Simulation summary

Task: estimate the r²SCAN+U result for monoclinic YCoF₆ (C2, monoclinic).
Answer: unit cell volume 221.8 Å³, number of formula units Z 2 and volume per atom 13.86 Å³